triclinic LiZn7V7O24(SO4) (P1, No. 1) by PBEsol → magnetic moment per formula unit 0.00 μB